HoAs(100)/BaO(100) stack, fit 2 | r2SCAN+rVV10 (remark: this method failed a lab check: work of separation) | W_sep: 0.663 J/m^2
TaN(10-10) [P-6m2]/MnSb(10-10) stack | r2SCAN+rVV10 | W_sep: 0.49 J/m^2 | minimum interfacial distance: 3.15 Å | CPD: 0.87 eV